r²SCAN+rVV10 gives rhombohedral ZrKTe2 (space group No. 160) an energy above the hull (EAH) of 22 meV per atom, a cohesive energy E_c of 4.14 eV/atom, a Fermi-level density of states of 0.57 per eV per atom, a Sommerfeld constant without mass enhancement of 5.32 mJ/(mol K²), a crystal density of 5.16 g/cm^3 and a formation energy with SOC of -1.150 eV/atom.
DFT (r2SCAN) predicts that orthorhombic Fe3B4 (space group No. 71) has an energy above the hull (EAH) of 72 meV per atom, a cohesive energy E_c of 5.69 eV/atom, a Fermi-level density of states of 0.26 per eV per atom, a Sommerfeld constant without mass enhancement of 4.34 mJ/(mol K²) and a crystal density of 6.46 g/cm^3.
r²SCAN+rVV10 predicts that monoclinic PtAg3I2Br6 (space group No. 12) has an energy above the hull (EAH) of 39 meV per atom, a cohesive energy E_c of 2.60 eV/atom, a Fermi-level density of states of 0.59 per eV per atom, a Sommerfeld constant without mass enhancement of 16.6 mJ/(mol K²), a crystal density of 6.25 g/cm^3 and a formation energy with SOC of -0.315 eV/atom.
DFT (r2SCAN) predicts that rhombohedral Be8PtTi3 (space group No. 160) has an energy above the hull (EAH) of 0.0 meV per atom, a cohesive energy E_c of 4.59 eV/atom, a Fermi-level density of states of 0.31 per eV per atom, a Sommerfeld constant without mass enhancement of 8.6 mJ/(mol K²), a crystal density of 5.37 g/cm^3 and a formation energy with SOC of -0.409 eV/atom.